1. MnGaAl3 (Imma): r²SCAN G-modulus 51 GPa, elastic modulus 127 GPa
2. SrLaIn (Pnma): r²SCAN 400–700 nm absorption cross section per volume of a sphere in water in the small-particle limit 21 μm²/μm³, 700–1350 nm absorption cross section per volume of a sphere in water in the small-particle limit 4.4 μm²/μm³
3. Sr2Cu3ZnGa4 (P-4m2): r²SCAN density of states at the Fermi level 0.44 per eV per atom
4. Na3Np2ZrS6 (C2/m): HSE computed band gap Eg 0.16 eV
5. CuCo3(PO4)4 (Pm), at T = 600 K: r2SCAN+U phonon thermal conductivity in the a direction inside one 100 nm grain 1.2 W/mK, lattice thermal conductivity along the b axis within a single 100 nm grain 2.4 W/mK, c-axis lattice thermal conductivity of a single 100 nm grain 1.6 W/mK
6. Ti6CuAlGa (P-6): HSE density of states within about 0.4 eV of the Fermi energy 0.716 states/eV per atom, isotropic shear modulus μ (Hill approximation) 74.30 GPa, VRH Young's modulus 188.3 GPa, highest Gamma-point phonon wavenumber of the calculated cell 377.9 1/cm, Poisson's ratio (Hill) 0.268, longitudinal wave speed cL in a polycrystal 6.756 km/s
7. K6Br5 (C2/m): r2SCAN+rVV10 number of interstitial electrons per formula unit 0.53
8. MgMn2V2O8 (Amm2), at 300 K: r2SCAN+U phonon frequency below which 50% of the heat is carried 64 1/cm, phonon frequency below which 90% of the heat is carried 208 1/cm
9. RbKRuF6 (P312): r²SCAN opposite-spin valence band edge below the VBM 0.72 eV, energy of the other spin channel's band edge above the conduction band minimum 1.84 eV
10. Rh2B (Pnma), neutral Va_Rh, 4c site (0.12, 0.25, 0.6), under Rh-rich conditions: r²SCAN defect formation energy (no ionic relaxation) 1.92 eV, variation of the total magnetic moment 0.0 μ_B
11. yttrium orthoaluminate (R-3c), n-type conduction: HSE06+SOC 600 K Seebeck coefficient when doped to 1e+18 carriers per cubic centimeter -692 uV/K, 600 K Seebeck coefficient when doped to 1e+19 carriers per cubic centimeter -494 uV/K, 600 K Seebeck coefficient when doped to 1e+20 carriers per cubic centimeter -297 uV/K, 600 K Seebeck coefficient when doped to 1e+21 carriers per cubic centimeter -120 uV/K
12. BaTiPt (P4/nmm): r²SCAN interband ε2 at 3 eV 8.3, interband ε2 at 5 eV 7.5
13. Cu2HgSnTe2S2 (Fmm2): r2SCAN+rVV10 reflectance at a wavelength of 450 nm 30 %, reflectance at a wavelength of 550 nm 31 %, reflectance at a wavelength of 633 nm 31 %, reflectance at a wavelength of 650 nm 30 %
14. TlInGa2F8 (P-3m1): r²SCAN computed band gap Eg 3.65 eV
15. CoPa2S6 (P21/c): r²SCAN minimum cobalt–sulfur bond distance d_min 2.27 Å, minimum protactinium–sulfur bond distance d_min 2.64 Å
16. Sr2Pd6AsTe (Pmmn): r²SCAN E_f -0.71 eV/atom
17. K6H5Cl (C2/m): r²SCAN atomic volume 24.5 Å3/atom
18. BaSr3Cu (Pm-3m): r²SCAN 400–700 nm absorption cross section per volume of a sphere in water in the small-particle limit 50 μm²/μm³, 700–1350 nm absorption cross section per volume of a sphere in water in the small-particle limit 8.5 μm²/μm³
19. MgIn4Sn5 (P4/mmm): r²SCAN CIE L* 94, CIELAB red-green coordinate a* 1, colour coordinate b* -1, chroma (C*ab) 1
20. La3CuAl3Ge2 (P-62m): r²SCAN E_f -0.66 eV/atom
21. MgP2 (Cmce), holes: HSE06+SOC max. power factor/τ (Seebeck magnitude ≥ 100 μV/K, T = 300 K) 4.5 ×10¹⁰ W/(m K² s), max. power factor/τ (Seebeck magnitude ≥ 100 μV/K, T = 600 K) 14 ×10¹⁰ W/(m K² s)
22. ZrNb2Mo (P4/mmm): HSE lowest ω_opt(Γ) (< 0 if imaginary) 110.7 1/cm
23. (NH4)2Mn(H2P2O7)2·2H2O (P-1): r2SCAN+U+rVV10 effective mass of electrons 0.51 m₀
24. alpha-PbF2 (Pnma): r²SCAN zz component of the Pb electric-field-gradient tensor in its principal axis system -4.62 ×10²¹ V/m², asymmetry parameter of the electric field gradient at Pb 0.58